## Na₂CdMoF₈ [No. 12]
r2SCAN+U results
volume: 14 Å³/atom

## Nb2Mn3Ir [P63/mmc]
r²SCAN results
volume: 15 Å³/atom

## Cs₂TeCl₄Br₂ [No. 139]
PET-OMAD-S (machine-learned potential) results
volume: 33 Å³/atom

## LaMn₂SiN [No. 63], -1.5% uniaxial strain along [100]
PBEsol results
volume: 14 Å³/atom

## Cd₄SiAs₂Te₃ [No. 5]
r2SCAN+rVV10 results
volume: 30 Å³/atom

## C₁₇H₁₅BrO [No. 4]
r2SCAN+rVV10 results
volume: 10 Å³/atom

## FeBe₃ [No. 123]
MACE-MPA-0 (machine-learned potential) results
remark: not the ground state
volume: 8 Å³/atom

## Cr₂Se₂S [No. 60]
r2SCAN+rVV10 results
volume: 18 Å³/atom